Simulation summary

Task: estimate the r²SCAN with HSE06 band edges result for O on F's site in orthorhombic BaF2 (Pnma) (site 4c at 0.36 0.25 0.43).
Answer: number of unpaired electrons (q = +2) 1, number of unpaired electrons (q = 0) 1 and number of unpaired electrons (q = -1) 0.00

Task: estimate the r²SCAN with HSE06 band edges result for a C-on-O substitution in Na3SbO3 (I-43m, no. 217).
Answer: number of unpaired electrons (q = +3) 1, number of unpaired electrons (q = +2) 0.00, number of unpaired electrons (q = +1) 1, number of unpaired electrons (q = 0) 0.00, number of unpaired electrons (q = -1) 1 and number of unpaired electrons (q = -2) 0.00

Task: estimate the r²SCAN+rVV10 with HSE06 band edges result for a Li-on-Zn substitution in zinc bromide (ZnBr2) (I41/acd, no. 142) (remark: further charges may be stable).
Answer: number of unpaired electrons (q = 0) 1 and number of unpaired electrons (q = -1) 0.00

Task: estimate the r²SCAN with HSE06 band edges result for a Co-on-Mg substitution in SrMg3SiN4 (I41/a, no. 88) (16f site at (0.02, 0.41, 0.56)).
Answer: number of unpaired electrons (q = +1) 4, number of unpaired electrons (q = 0) 3, number of unpaired electrons (q = -1) 2 and number of unpaired electrons (q = -2) 1

Task: estimate the r²SCAN with HSE06 band edges result for Sc on Ca's site in cotunnite-type CaH2 (Pnma) (remark: further charges may be stable).
Answer: number of unpaired electrons (q = +1) 0.00 and number of unpaired electrons (q = 0) 1

Task: estimate the r²SCAN with HSE06 band edges result for a Mg-on-Y substitution in lanthanum yttrium oxide (LaY3O6) (C2, no. 5) (4c (0.24, 0.28, 0.74)).
Answer: number of unpaired electrons (q = +1) 0.00, number of unpaired electrons (q = 0) 1 and number of unpaired electrons (q = -1) 0.00

Task: estimate the r²SCAN+rVV10 with HSE06 band edges result for Zn on the Bi site in Ba-Zn-Bi compound Ba2ZnBi2 (Ibam, no. 72).
Answer: number of unpaired electrons (q = 0) 1 and number of unpaired electrons (q = -1) 0.00

Task: estimate the r²SCAN+rVV10 with HSE06 band edges result for a Mn-on-In substitution in ordered In0.75Al0.25Sb (I-42m, no. 121) (Wyckoff position 4d (0, 0.5, 0.25)) (remark: further charges may be stable).
Answer: number of unpaired electrons (q = 0) 4 and number of unpaired electrons (q = -1) 5

Task: estimate the r²SCAN with HSE06 band edges result for an Al-on-Zn substitution in barium zinc niobium oxide (Ba3ZnNb2O9) (P-3m1, no. 164) (remark: further charges may be stable).
Answer: number of unpaired electrons (q = +1) 0.00 and number of unpaired electrons (q = 0) 1

Task: estimate the r²SCAN+rVV10 with HSE06 band edges result for interstitial Pd in Pd(IO3)2 (Pbca).
Answer: number of unpaired electrons (q = +2) 0.00, number of unpaired electrons (q = +1) 1, number of unpaired electrons (q = 0) 0.00 and number of unpaired electrons (q = -1) 1

Task: estimate the r²SCAN with HSE06 band edges result for a native O interstitial in orthorhombic SrZrO3 (Pnma, no. 62).
Answer: number of unpaired electrons (q = +2) 0.00, number of unpaired electrons (q = +1) 1, number of unpaired electrons (q = 0) 0.00 and number of unpaired electrons (q = -2) 0.00

Task: estimate the r²SCAN with HSE06 band edges result for O vacancy in Ge(SO3)2 (P21/c) (site 4e at 0.28 0.17 0.97).
Answer: number of unpaired electrons (q = +2) 0.00, number of unpaired electrons (q = +1) 1, number of unpaired electrons (q = 0) 0.00, number of unpaired electrons (q = -1) 1 and number of unpaired electrons (q = -2) 0.00

Q: What does r²SCAN+rVV10 with HSE06 band edges give for interstitial Cd in MgCd3Te4 (I-42m) (remark: further charges may be stable)?
A: The number of unpaired electrons (q = +2) is 0.00, the number of unpaired electrons (q = +1) is 1 and the number of unpaired electrons (q = 0) is 0.00.

Q: What does r²SCAN with HSE06 band edges give for a La-on-Ba substitution in ordered Ba0.5Sr0.5CuSeF (P4mm, no. 99) (remark: further charges may be stable)?
A: The number of unpaired electrons (q = +1) is 0.00 and the number of unpaired electrons (q = 0) is 1.

Q: What does r²SCAN with HSE06 band edges give for a Bi-on-Pb substitution in Pb6B10O21 (P-1, no. 2) (site multiplicity 2, Wyckoff letter i, coordinates 0.24, 0.26, 0.06) (remark: further charges may be stable)?
A: The number of unpaired electrons (q = +1) is 0.00, the number of unpaired electrons (q = 0) is 1 and the number of unpaired electrons (q = -1) is 0.00.

Task: estimate the r²SCAN with HSE06 band edges result for a vacancy on the Ti sublattice in ordered Ba0.75Sr0.25TiO3 (I4mm, no. 107) (remark: further charges may be stable; By its imaginary polar vibration the perfect crystal would distort at 0 K, and these numbers are for the undistorted form).
Answer: number of unpaired electrons (q = +2) 0.00, number of unpaired electrons (q = +1) 1 and number of unpaired electrons (q = -4) 0.00

Task: estimate the r²SCAN with HSE06 band edges result for C on O's site in PdSO4 (C2/c) (site 8f at 0.17 0.06 0.79) (remark: further charges may be stable).
Answer: number of unpaired electrons (q = +2) 0.00, number of unpaired electrons (q = +1) 1 and number of unpaired electrons (q = 0) 0.00

Q: What does r²SCAN with HSE06 band edges give for a vacancy on the O sublattice in BaAg2MgV2O8 (P-3, no. 147) (Wyckoff position 6g (0.09, 0.33, 0.68))?
A: The number of unpaired electrons (q = +2) is 0.00, the number of unpaired electrons (q = +1) is 1, the number of unpaired electrons (q = 0) is 0.00 and the number of unpaired electrons (q = -1) is 1.

Q: What does r²SCAN with HSE06 band edges give for a Ce-on-Sr substitution in tetragonal SrHfO3 (remark: The perfect crystal gains by a distortion that a defect or a carrier set off in another calculation, so it is probably unstable at 0 K, and these numbers are for the undistorted form)?
A: The number of unpaired electrons (q = +2) is 0.00, the number of unpaired electrons (q = +1) is 1 and the number of unpaired electrons (q = 0) is 2.

Q: What does r²SCAN with HSE06 band edges give for a native Y interstitial in potassium yttrium fluoride (KY3F10) (Fm-3m, no. 225)?
A: The number of unpaired electrons (q = +3) is 0.00, the number of unpaired electrons (q = +2) is 1, the number of unpaired electrons (q = +1) is 2, the number of unpaired electrons (q = 0) is 1 and the number of unpaired electrons (q = -1) is 0.00.

Task: estimate the r²SCAN+rVV10 with HSE06 band edges result for a Mo-on-As substitution in Ba(AsF6)2 (P1, no. 1) (Wyckoff position 1a (0.49, 0.54, 0.26)).
Answer: number of unpaired electrons (q = +1) 0.00, number of unpaired electrons (q = 0) 1 and number of unpaired electrons (q = -1) 2

Task: estimate the r²SCAN with HSE06 band edges result for a N-on-S substitution in magnesium cadmium sulfide (Mg5CdS6) (C2/m, no. 12) (Wyckoff position 8j (0.24, 0.17, 0.25)).
Answer: number of unpaired electrons (q = +1) 0.00, number of unpaired electrons (q = 0) 1 and number of unpaired electrons (q = -1) 0.00

Q: What does r²SCAN with HSE06 band edges give for a N-on-O substitution in ordered Sn0.5Ge0.5O2 (Cmmm, no. 65) (4h position, fractional coordinates 0.21, 0, 0.5) (remark: further charges may be stable)?
A: The number of unpaired electrons (q = 0) is 1 and the number of unpaired electrons (q = -1) is 0.00.

Task: estimate the r²SCAN+rVV10 with HSE06 band edges result for H at an interstitial site in Ba2AsSe3Br (Pnma, no. 62).
Answer: number of unpaired electrons (q = +1) 0.00, number of unpaired electrons (q = 0) 1 and number of unpaired electrons (q = -1) 0.00

Q: What does r²SCAN+rVV10 with HSE06 band edges give for N on S's site in Rb3Ac2BiS6 (C2/m) (site 8j at 0.23 0.34 0.71)?
A: The number of unpaired electrons (q = +3) is 2, the number of unpaired electrons (q = +2) is 1, the number of unpaired electrons (q = +1) is 0.00, the number of unpaired electrons (q = 0) is 1 and the number of unpaired electrons (q = -1) is 0.00.

Task: estimate the r²SCAN+rVV10 with HSE06 band edges result for a vacancy on the S sublattice in RhSF (P3m1, no. 156) (remark: further charges may be stable).
Answer: number of unpaired electrons (q = 0) 0.00, number of unpaired electrons (q = -1) 1 and number of unpaired electrons (q = -2) 2

Q: What does r²SCAN with HSE06 band edges give for a Mo-on-Ta substitution in tantalum palladium selenide (Ta2Pd3Se8) (Pbam, no. 55) (remark: further charges may be stable)?
A: The number of unpaired electrons (q = +1) is 0.00 and the number of unpaired electrons (q = 0) is 1.

Task: estimate the r²SCAN+rVV10 with HSE06 band edges result for Mn on In's site in Ba2BiInSe5 (Cmc21).
Answer: number of unpaired electrons (q = +1) 3, number of unpaired electrons (q = 0) 4 and number of unpaired electrons (q = -1) 5

Task: estimate the r²SCAN+rVV10 with HSE06 band edges result for a P-on-Se substitution in barium selenide (BaSe2) (C2/c, no. 15).
Answer: number of unpaired electrons (q = +1) 0.00, number of unpaired electrons (q = 0) 1 and number of unpaired electrons (q = -1) 0.00

Q: What does r²SCAN with HSE06 band edges give for a native Sn interstitial in olivine-type Mg2SnS4 (remark: further charges may be stable)?
A: The number of unpaired electrons (q = +4) is 0.00, the number of unpaired electrons (q = +3) is 1, the number of unpaired electrons (q = +2) is 0.00 and the number of unpaired electrons (q = 0) is 0.00.

Q: What does r²SCAN with HSE06 band edges give for a vacancy on the O sublattice in lanthanum yttrium rhodium oxide (La2YRhO6) (P21/c, no. 14) (Wyck. 4e, frac. coords [0.15, 0.04, 0.26]) (remark: further charges may be stable)?
A: The number of unpaired electrons (q = +1) is 1 and the number of unpaired electrons (q = 0) is 0.00.

Task: estimate the r²SCAN with HSE06 band edges result for K on Ba's site in BaHf(BO3)2 (R-3c) (remark: further charges may be stable).
Answer: number of unpaired electrons (q = 0) 1 and number of unpaired electrons (q = -1) 0.00